First-principles data

Ba3CoTa2O9 (space group P-3m1) | r2SCAN+U | phonon entropy S$_{ph}$(50 K): 28 J/(mol K) | phonon entropy S$_{ph}$(100 K): 102 J/(mol K) | phonon entropy S$_{ph}$(200 K): 246 J/(mol K) | phonon entropy S$_{ph}$(298 K): 358 J/(mol K) | phonon entropy S$_{ph}$(600 K): 591 J/(mol K) | phonon entropy S$_{ph}$(1000 K): 776 J/(mol K)
Ca5MgSe6 (space group C2/m) | r2SCAN+rVV10 | phonon entropy S$_{ph}$(50 K): 36 J/(mol K) | phonon entropy S$_{ph}$(100 K): 137 J/(mol K) | phonon entropy S$_{ph}$(200 K): 302 J/(mol K) | phonon entropy S$_{ph}$(298 K): 413 J/(mol K) | phonon entropy S$_{ph}$(600 K): 616 J/(mol K) | phonon entropy S$_{ph}$(1000 K): 768 J/(mol K)
Fe-Ni compound FeNi$_{8}$ (space group I4/mmm, tetragonal) | r²SCAN | phonon entropy S$_{ph}$(50 K): 8.1 J/(mol K) | phonon entropy S$_{ph}$(100 K): 54.0 J/(mol K) | phonon entropy S$_{ph}$(200 K): 158.4 J/(mol K) | phonon entropy S$_{ph}$(298 K): 235.8 J/(mol K) | phonon entropy S$_{ph}$(600 K): 385.2 J/(mol K) | phonon entropy S$_{ph}$(1000 K): 498.6 J/(mol K)
Cu2Sb-type MnFeAs | r²SCAN | phonon entropy S$_{ph}$(50 K): 7.2 J/(mol K) | phonon entropy S$_{ph}$(100 K): 29.1 J/(mol K) | phonon entropy S$_{ph}$(200 K): 68.4 J/(mol K) | phonon entropy S$_{ph}$(298 K): 95.4 J/(mol K) | phonon entropy S$_{ph}$(600 K): 146.1 J/(mol K) | phonon entropy S$_{ph}$(1000 K): 183.9 J/(mol K)